Calculated properties

Ga2Al2N3P in #160 by DFT-r2SCAN -> unit cell volume (hexagonal axes) 308.1 Å³, number of atoms in the cell 24
CsSn2As2 in R-3m by DFT-PBE -> unit cell volume (hexagonal axes, Z = 3) 478.8 Å³
CuReCl4 in #194 by r²SCAN+rVV10 -> unit cell volume 752.0 Å³, number of atoms in the cell 36
MnFeHfN3 in #139 by DFT-r2SCAN -> unit cell volume (Z = 4) 263.8 Å³
In2GeO2 in #139 by DFT-PBEsol -> unit cell volume (10 atoms) 158.8 Å³
AlTa in #156 by DFT-PBEsol -> unit cell volume (Z = 3) 102.5 Å³
Cs2YAcS4 in #166 by DFT-r2SCAN -> unit cell volume (hexagonal axes, Z = 3) 773.5 Å³
Mg3Rh2Ni in #65 by DFT-PBEsol -> unit cell volume (12 atoms) 171.8 Å³